| Crystal | Symmetry | Functional | Conventional cell volume (Z = 4) [Å³] | Volume per atom [Å³] |
|---|---|---|---|---|
| LiCaTlSn | F$\bar{4}$3m | DFT-r2SCAN | 406.2 | 25.39 |